Simulation summary

N12 predicts that orthorhombic Fe3Co3Pt2 [Fmmm] (remark: another spin order may be lower) has a magnetic moment per formula unit of 13.27 μB.

DFT (PBEsol) gives RuCu2AlSi [P4/nmm] a magnetic moment per formula unit of 0.00 μB.

r2SCAN+U gives tetragonal Gd2Ni2O5 [P4/mmm] a magnetic moment per formula unit of 0.00 μB.

DFT (r2SCAN) gives hexagonal Y3In [P63/mmc] a magnetic moment per formula unit of 1.81 μB.

DFT (PBEsol) gives tetragonal CoPt3Ni4 [P4/mmm] a magnetic moment per formula unit of 5.54 μB.

PW91 gives trigonal Hf4Cr2CN [P-3m1] (remark: another spin order may be lower) a magnetic moment per formula unit of 4.54 μB.

DFT (r2SCAN) predicts that tetragonal Tl2Cu3GaSe4 [P42/mcm] has a magnetic moment per formula unit of 0.00 μB.

DFT (PBEsol) gives monoclinic BaIrO4 [C2/c] (remark: another spin order may be lower) a magnetic moment per formula unit of 1.00 μB.

DFT (PBE) predicts that Co3Pd [P-3m1] (remark: another spin order may be lower) has a magnetic moment per formula unit of 5.33 μB.

DFT (r2SCAN) predicts that orthorhombic Y2MnSi4 [Amm2] has a magnetic moment per formula unit of 0.00 μB.

r2SCAN+rVV10 gives monoclinic ZrHg7As16 [C2] a magnetic moment per formula unit of 0.00 μB.

r2SCAN+rVV10 predicts that MgTc [Pm-3m] has a magnetic moment per formula unit of 2.15 μB.

DFT (r2SCAN) predicts that monoclinic Co2MnO5(OH) [Cm] (remark: the magnetic order is undecided) has a magnetic moment per formula unit of 0.00 μB.

DFT (r2SCAN) predicts that SrPbWO5 [C2/m] has a magnetic moment per formula unit of 0.00 μB.

r2SCAN+U predicts that monoclinic YFeGe2O7 [P21/c] has a magnetic moment per formula unit of 0.00 μB.

DFT (PBEsol) predicts that MnCo4Ni4 [I4/mmm] has a magnetic moment per formula unit of 11.72 μB.

PBE+U gives CuCr2Mn2O8 [Cmce] (remark: another spin order may be lower) a magnetic moment per formula unit of 11.00 μB.

DFT-LDA gives tetragonal Fe2Al3 [I4/mmm] a magnetic moment per formula unit of 0.08 μB.

DFT (PBE) predicts that orthorhombic KLi2Sb [Pmmn] has a magnetic moment per formula unit of 0.00 μB.

DFT (r2SCAN) predicts that antiperovskite Co3ZnN has a magnetic moment per formula unit of 3.72 μB.

DFT (r2SCAN) predicts that monoclinic Bi2Sb4O13 [C2/c] has a magnetic moment per formula unit of 0.00 μB.

DFT (r2SCAN) gives rhombohedral Fe4CoIn2 [R-3m] a magnetic moment per formula unit of 11.95 μB.

optB86b-vdW predicts that hexagonal BiInS2 [P63/mmc] has a magnetic moment per formula unit of 0.00 μB.

r2SCAN+rVV10 predicts that monoclinic AgAuO·H2O [P21] has a magnetic moment per formula unit of 0.00 μB.